DFT results

| Compound | Space group | Case | Method | Remark | Reciprocal of the direction-averaged inverse hole effective mass [m_e] | experiment |
|---|---|---|---|---|---|---|
| 6H-SiC | P63mc | +1.5% uniaxial strain along [0001] | DFT (PBE) | - | 0.733 | unstrained SiC (6H, P63mc): hole mass 1 m_e (single overall value) |
| AlScAs2 | P3m1, trigonal | - | DFT (PBEsol) | doubtful | 2.088 | - |